Q: What does PBEsol+DMFT give for CdRhHf$_4$ (P4/mmm)?
A: The electronic heat capacity coefficient γ is 9.936 mJ/(mol K²).

Q: What does PBEsol+DMFT give for RuTa$_3$ (P4/mmm)?
A: The electronic heat capacity coefficient γ is 3.880 mJ/(mol K²).